Hf2CAs (P63/mmc)
functional: r2SCAN, from the Fermi surface
mean plasma frequency: 4.50 eV

arsenolite (arsenic trioxide) (Fd-3m, No. 227)
functional: HSE06 hybrid DFT
calculated band gap: 5.40 eV
experimental value: band gap 4.0 eV (senarmontite type)

CeLaBr₆ (P-6, No. 174)
functional: rSCAN
largest spin moment on one atom: 0.990 μB

BiPb₃Rb₃O₆ (R3, No. 146)
functional: HSE06 hybrid DFT
calculated least direct gap: 2.87 eV

1T-tantalum disulfide
functional: r2SCAN+rVV10
density: 6.97 g/cm³
energy above competing phases: 23 meV/atom
cohesive energy: 6.02 eV/atom
states at Fermi level: 0.49 per eV per atom
experimental value: density 7.1 g/cm³ (1s, pycnometry); TaS2 (phase not stated): cohesive energy 5.87 eV per atom

Sn₂PbSrO₆ (P4/mmm, No. 123)
functional: SevenNet-0 (machine-learned potential)
volume: 14.0 Å³ per atom

CaMnC₂O₆ (R-3, No. 148)
functional: r2SCAN meta-GGA
density: 3.19 g/cm³
energy above competing phases: -1 meV/atom
cohesive energy: 5.85 eV/atom
experimental value: density 3.12 g/cm³ (kutnohorite)

SnHgK₂S₄ (I-42m, No. 121)
functional: r2SCAN meta-GGA
density: 4.21 g/cm³
energy above competing phases: 0 meV/atom
cohesive energy: 3.04 eV/atom

Sr2CoInO5 (Ima2)
functional: r2SCAN meta-GGA
remark: the magnetic order is undecided
net magnetic moment: 0.34 μB per atom

HfZrBSi (P4/mmm)
functional: MACE-MPA-0 (machine-learned potential)
volume: 16.9 Å³ per atom

Ni₃SrLi₃N₃ (Pmm2, No. 25)
functional: r2SCAN+rVV10
density: 4.13 g/cm³
energy above competing phases: 31 meV/atom
cohesive energy: 4.03 eV/atom
states at Fermi level: 0.33 per eV per atom

SnCoHfLi (F-43m, No. 216)
functional: r2SCAN+rVV10, averaged at 300 K
mean hole mass: 1.25 mₑ

IrSiSb (P2₁3, No. 198)
functional: DFT (PBE)
net magnetic moment: 0.00 μB per atom

B₂NP (R3m, No. 160), neutral B antisite on the P site (B_P), 28-atom supercell, referenced to the pure elements
functional: DFT-LDA
formation energy: 0.69 eV

half-Heusler AgMgAs
functional: HSE06 hybrid DFT
calculated band gap: 0.14 eV

B1 potassium bromide
functional: HSE06 hybrid DFT
calculated band gap: 5.55 eV
experimental value: band gap 7.4 eV (rock salt, mostly low-temperature values)

zircon-type lutetium orthovanadate
functional: DFT (PBEsol)
elastic constant C33: 316.9 GPa
elastic constant C44: 46.49 GPa
Poisson's ratio (Hill average): 0.334
longitudinal speed of sound in a polycrystal: 5.903 km/s
transverse speed of sound in a polycrystal: 2.946 km/s
elastic Debye temperature: 421.8 K

AgKSe (P-6m2, No. 187)
functional: r2SCAN+rVV10
density: 4.65 g/cm³
energy above competing phases: 17 meV/atom
cohesive energy: 3.05 eV/atom
experimental value: AgKSe (PbFCl type, P4/nmm): density 4.84 g/cm³ (X-ray density, X-ray diffraction)

AlCuRuNb (Pmmm, No. 47), neutral missing Ru atom (v_Ru), calculated in a cell of 32 atoms
functional: r2SCAN meta-GGA
density of states within about 0.4 eV of the Fermi level: 0.549 states/eV per atom

HfLi₄GeN₄ (P2₁/m, No. 11)
functional: HSE06 hybrid DFT
calculated band gap: 3.43 eV

KI (Cmcm)
functional: r2SCAN+rVV10
density: 3.42 g/cm³
energy above competing phases: 36 meV/atom
cohesive energy: 2.85 eV/atom
experimental value: KI (Fm-3m): cohesive energy 2.7 eV per atom; KI (phase not stated): density 3.164 g/cm³ (single crystal, 80 K)

Sc₂PbRb₃O₄ (P1, No. 1)
functional: a learned potential, harmonic, on a structure that the potential relaxed and DFT didn't
lowest optical phonon at Γ (negative if imaginary) by a learned potential: 15 cm⁻¹
highest phonon at Γ without the LO shift by a learned potential: 593 cm⁻¹
lowest phonon among the waves that double the cell (negative if imaginary) by a learned potential: 5 cm⁻¹
most imaginary phonon (negative, or 0 if there is none) by a learned potential: 0 cm⁻¹
top of the phonon spectrum by a learned potential: 630 cm⁻¹
mean phonon frequency by a learned potential: 252 cm⁻¹

SnRu₅W₂B₂ (P4/mbm, No. 127)
functional: DFT (PBE)
bulk modulus: 276 GPa

wurtzite boron phosphide, under 2 GPa pressure
functional: HSE06@PBE
calculated band gap: 1.61 eV
experimental value: BP (phase not stated) at ambient pressure: band gap 2.1 eV (approximate value)